First-principles data

r2SCAN-L predicts that Ag2CdSiS4 in I-42m (element: Cd) has a mean ¹¹³Cd magnetic shielding constant of 3352 ppm and an intersite ¹¹³Cd chemical shielding spread of 0 ppm.